Computed values

1. SiSn (Sn content 12.5%)/Si heterojunction grown on Si0.75Ge0.25(001): HSE06 with spin–orbit coupling conduction band step from Si0.875Sn0.125 to Si -0.124 eV, valence band step from Si to Si0.875Sn0.125 0.365 eV, calculated band gap of Si0.875Sn0.125 0.721 eV, calculated band gap of Si 0.961 eV